{"formula": "Sc₃SnO", "sg": "Cmcm", "xc": "r2SCAN+rVV10", "cell volume (20 atoms) [Å³]": 354.4}
{"formula": "Zr₃O₃N₂", "sg": "Cmcm", "xc": "DFT (r2SCAN)", "unit-cell volume [Å³]": 458.9, "number of atoms in the cell": 32}
{"formula": "CsAuS2", "sg": "P4/mbm", "xc": "BEEF-vdW", "unit cell volume [Å³]": 250.5, "number of atoms in the cell": 8}
{"formula": "Mg₂YAg", "sg": "F4̄3m", "xc": "MS0", "unit cell volume [Å³]": 355.1, "number of formula units Z": 4, "volume per atom [Å³]": 22.19}
{"formula": "MoGe", "sg": "P2₁3", "xc": "DFT (LDA)", "cell volume [Å³]": 118.3, "number of formula units Z": 4}
{"formula": "Ac3FeAl2O9", "sg": "P-3m1", "xc": "r2SCAN+U", "unit cell volume (Z = 1) [Å³]": 178.4, "volume per atom [Å³]": 11.89}
{"formula": "Zn2BeTe3", "sg": "Cc", "xc": "r2SCAN+rVV10", "unit-cell volume [Å³]": 625.7, "number of atoms in the cell": 24, "volume per atom [Å³]": 26.07}
{"formula": "Ca₄MgTeS₄", "sg": "Immm", "xc": "DFT (r2SCAN)", "conventional cell volume [Å³]": 476.7, "number of atoms in the cell": 20, "volume per atom [Å³]": 23.84}
{"formula": "LaCoOsB2", "sg": "I-4m2", "xc": "DFT (r2SCAN)", "cell volume [Å³]": 148.1, "number of atoms in the cell": 10}
{"formula": "NbW", "sg": "Cmmm", "xc": "MS-B86bl", "cell volume [Å³]": 66.37, "number of formula units Z": 2}
{"formula": "MgWO₄", "sg": "I4₁/a", "xc": "DFT (PBEsol)", "cell volume V (Z = 4) [Å³]": 259.4}
{"formula": "CsDySiS₄", "sg": "P2₁2₁2₁", "xc": "r2SCAN+rVV10", "unit cell volume (28 atoms) [Å³]": 736.4, "volume per atom [Å³]": 26.30}
{"formula": "CaLiPb", "sg": "I4/mmm", "xc": "PET-OMAD-S (machine-learned potential)", "volume of the conventional unit cell (Z = 4) [Å³]": 314.6}
{"formula": "BiSbTe₃", "sg": "C2/m", "xc": "PBE+D3(BJ)", "cell volume [Å³]": 635.9, "number of atoms in the cell": 20}
{"formula": "Ca₃FeO", "sg": "Pm3̄m", "xc": "DFT (r2SCAN)", "volume of the conventional unit cell (5 atoms) [Å³]": 111.3, "volume per atom [Å³]": 22.26}
{"formula": "Sr₃ReCrO₇", "sg": "I4mm", "xc": "PBE+U", "unit cell volume (24 atoms) [Å³]": 324.0, "volume per atom [Å³]": 13.50}
{"formula": "SrIr4Ga3Bi", "sg": "P4/nmm", "xc": "DFT (r2SCAN)", "conventional cell volume (18 atoms) [Å³]": 320.8}
{"formula": "ScNi2Si2", "sg": "I4/mmm", "xc": "SevenNet-0 (machine-learned potential)", "unit cell volume (10 atoms) [Å³]": 139.3}
{"formula": "1:2 ordered perovskite Ba₃CoNb₂O₉", "xc": "PET-OMat-S (machine-learned potential)", "unit cell volume (Z = 1) [Å³]": 213.6}
{"formula": "Mo6SnPt", "sg": "Pm-3", "xc": "DFT (PBEsol)", "unit cell volume (8 atoms) [Å³]": 125.7}
{"formula": "AlBAs₂", "sg": "R3m", "xc": "DFT (PBEsol)", "conventional cell volume (hexagonal axes, Z = 3) [Å³]": 218.1}
{"formula": "chalcopyrite AgGaSe₂", "xc": "DFT (PBEsol)", "unit-cell volume (16 atoms) [Å³]": 387.6, "volume per atom [Å³]": 24.22}
{"formula": "TiTa₃Ir₄", "sg": "P4/mmm", "xc": "DFT (r2SCAN)", "volume of the unit cell [Å³]": 124.6, "number of atoms in the cell": 8}
{"formula": "AgSb3S6", "sg": "P21/m", "xc": "DFT (r2SCAN)", "volume of the unit cell [Å³]": 476.8, "number of atoms in the cell": 20}
{"formula": "Ba₃PdAu₂Al₉", "sg": "P4/nmm", "xc": "DFT (r2SCAN)", "unit-cell volume (30 atoms) [Å³]": 684.0, "volume per atom [Å³]": 22.80}
{"formula": "InGa₄P₃Sb₂", "sg": "R3m", "xc": "PET-OMAD-S+D3(BJ) (machine-learned potential)", "cell volume (hexagonal axes, 30 atoms) [Å³]": 708.0, "volume per atom [Å³]": 23.60}
{"formula": "SI", "sg": "Aea2", "xc": "rev-vdW-DF2", "conventional cell volume (Z = 8) [Å³]": 504.8}
{"formula": "Zn₂NiO₃", "sg": "P3̄m1", "xc": "DFT (PBE)", "unit-cell volume (6 atoms) [Å³]": 59.25, "volume per atom [Å³]": 9.875}
{"formula": "NaLi₅Sb₂", "sg": "P3m1", "xc": "DFT (LDA)", "conventional cell volume [Å³]": 160.1, "number of formula units Z": 1, "volume per atom [Å³]": 20.01}
{"formula": "TaW3CN3", "sg": "Pmm2", "xc": "PET-OMat-S (machine-learned potential)", "cell volume V [Å³]": 84.50, "number of atoms in the cell": 8}
{"formula": "Ta₂NbC₃", "sg": "P4/nmm", "xc": "WC", "volume of the conventional unit cell (Z = 2) [Å³]": 132.7}
{"formula": "Nb₄Ta₂C₃", "sg": "C2/m", "xc": "DFT (r2SCAN)", "cell volume (Z = 2) [Å³]": 252.3}